First-principles data

crystal & symmetry & case & theory & remark & result \\
\hline
ordered Mg$_{0.6}$Hg$_{0.4}$Se & #119 & holes & r²SCAN + spin-orbit coupling & The undoped crystal's own electrons and holes change the coefficient by 10 μV/K or more up to 10¹⁸ per cm³ at 900 K, and the second set's often at heavier doping and lower temperature too. Those values hang on the gap, and on giving electrons and holes the same relaxation time. r2SCAN usually makes a gap too narrow. HSE06 gives these bands a gap of 1.35 eV & S (600 K, doping 1e+18 cm⁻³) 648 uV/K; S (600 K, doping 1e+19 cm⁻³) 450 uV/K; S (600 K, doping 1e+20 cm⁻³) 257 uV/K; S (600 K, doping 1e+21 cm⁻³) 79 uV/K \\
cubic perovskite calcium titanate & - & holes & r²SCAN + spin-orbit coupling & - & S (600 K, doping 1e+18 cm⁻³) 798 uV/K; S (600 K, doping 1e+19 cm⁻³) 600 uV/K; S (600 K, doping 1e+20 cm⁻³) 402 uV/K; S (600 K, doping 1e+21 cm⁻³) 210 uV/K \\
tungsten ditelluride (WTe$_{2}$) & #187 & n-type carriers & r²SCAN + spin-orbit coupling & The undoped crystal's own electrons and holes change the coefficient by 10 μV/K or more up to 10¹⁹ per cm³ at 900 K, and the second set's often at heavier doping and lower temperature too. Those values hang on the gap, and on giving electrons and holes the same relaxation time. r2SCAN usually makes a gap too narrow. HSE06 gives these bands a gap of 0.97 eV & S (600 K, doping 1e+18 cm⁻³) -681 uV/K; S (600 K, doping 1e+19 cm⁻³) -488 uV/K; S (600 K, doping 1e+20 cm⁻³) -293 uV/K; S (600 K, doping 1e+21 cm⁻³) -114 uV/K \\
CuC$_{2}$NH$_{2}$Br & #2 & n-type carriers & HSE06 + spin-orbit coupling & - & S (600 K, doping 1e+18 cm⁻³) -733 uV/K; S (600 K, doping 1e+19 cm⁻³) -535 uV/K; S (600 K, doping 1e+20 cm⁻³) -336 uV/K; S (600 K, doping 1e+21 cm⁻³) -136 uV/K \\
lead sesquioxide (Pb$_{2}$O$_{3}$) & #148 & holes & r²SCAN + spin-orbit coupling & - & S (600 K, doping 1e+18 cm⁻³) 735 uV/K; S (600 K, doping 1e+19 cm⁻³) 536 uV/K; S (600 K, doping 1e+20 cm⁻³) 338 uV/K; S (600 K, doping 1e+21 cm⁻³) 142 uV/K \\
CaHgO$_{2}$ & #166 & n-type carriers & r²SCAN + spin-orbit coupling & - & S (600 K, doping 1e+18 cm⁻³) -706 uV/K; S (600 K, doping 1e+19 cm⁻³) -508 uV/K; S (600 K, doping 1e+20 cm⁻³) -313 uV/K; S (600 K, doping 1e+21 cm⁻³) -134 uV/K \\
LaMoO5 & P21/c & electrons & HSE06 + spin-orbit coupling & - & S (600 K, doping 1e+18 cm⁻³) -716 uV/K; S (600 K, doping 1e+19 cm⁻³) -518 uV/K; S (600 K, doping 1e+20 cm⁻³) -320 uV/K; S (600 K, doping 1e+21 cm⁻³) -127 uV/K \\
AuP & #74 & n-type carriers & r²SCAN + spin-orbit coupling & The undoped crystal's own electrons and holes change the coefficient by 10 μV/K or more up to 10¹⁸ per cm³ at 900 K, and the second set's often at heavier doping and lower temperature too. Those values hang on the gap, and on giving electrons and holes the same relaxation time. r2SCAN usually makes a gap too narrow. HSE06 gives these bands a gap of 1.19 eV & S (600 K, doping 1e+18 cm⁻³) -464 uV/K; S (600 K, doping 1e+19 cm⁻³) -272 uV/K; S (600 K, doping 1e+20 cm⁻³) -116 uV/K \\
Cs$_{2}$PtH$_{4}$ & #136 & n-type carriers & HSE06 + spin-orbit coupling & - & S (600 K, doping 1e+18 cm⁻³) -773 uV/K; S (600 K, doping 1e+19 cm⁻³) -575 uV/K; S (600 K, doping 1e+20 cm⁻³) -376 uV/K; S (600 K, doping 1e+21 cm⁻³) -181 uV/K \\
NbO2 & I41/a & holes & HSE06 + spin-orbit coupling & - & S (600 K, doping 1e+18 cm⁻³) 803 uV/K; S (600 K, doping 1e+19 cm⁻³) 605 uV/K; S (600 K, doping 1e+20 cm⁻³) 406 uV/K; S (600 K, doping 1e+21 cm⁻³) 210 uV/K \\
tin(IV) fluoride (SnF$_{4}$) & #139 & n-type carriers & r²SCAN + spin-orbit coupling & - & S (600 K, doping 1e+18 cm⁻³) -512 uV/K; S (600 K, doping 1e+19 cm⁻³) -316 uV/K; S (600 K, doping 1e+20 cm⁻³) -138 uV/K \\
ZrCuSiP & P4/nmm & electrons & HSE06 + spin-orbit coupling & - & S (600 K, doping 1e+18 cm⁻³) -11 uV/K; S (600 K, doping 1e+19 cm⁻³) -11 uV/K; S (600 K, doping 1e+20 cm⁻³) -11 uV/K; S (600 K, doping 1e+21 cm⁻³) -9 uV/K \\
BiIn$_{2}$Te$_{4}$ & #126 & holes & HSE06 + spin-orbit coupling & - & S (600 K, doping 1e+18 cm⁻³) 588 uV/K; S (600 K, doping 1e+19 cm⁻³) 390 uV/K; S (600 K, doping 1e+20 cm⁻³) 198 uV/K; S (600 K, doping 1e+21 cm⁻³) 55 uV/K \\
beta-hafnium nitride iodide & - & n-type carriers & r²SCAN + spin-orbit coupling & The undoped crystal's own electrons and holes change the coefficient by 10 μV/K or more up to 10¹⁹ per cm³ at 900 K, and the second set's often at heavier doping and lower temperature too. Those values hang on the gap, and on giving electrons and holes the same relaxation time. r2SCAN usually makes a gap too narrow. HSE06 gives these bands a gap of 1.32 eV & S (600 K, doping 1e+18 cm⁻³) -649 uV/K; S (600 K, doping 1e+19 cm⁻³) -453 uV/K; S (600 K, doping 1e+20 cm⁻³) -255 uV/K; S (600 K, doping 1e+21 cm⁻³) -70 uV/K \\
BaBiBS$_{4}$ & #12 & n-type carriers & r²SCAN + spin-orbit coupling & - & S (600 K, doping 1e+18 cm⁻³) -709 uV/K; S (600 K, doping 1e+19 cm⁻³) -511 uV/K; S (600 K, doping 1e+20 cm⁻³) -313 uV/K; S (600 K, doping 1e+21 cm⁻³) -121 uV/K \\
Ba$_{4}$Zr$_{3}$O$_{10}$ & #139 & n-type carriers & r²SCAN + spin-orbit coupling & - & S (600 K, doping 1e+18 cm⁻³) -560 uV/K; S (600 K, doping 1e+19 cm⁻³) -363 uV/K; S (600 K, doping 1e+20 cm⁻³) -172 uV/K; S (600 K, doping 1e+21 cm⁻³) -77 uV/K \\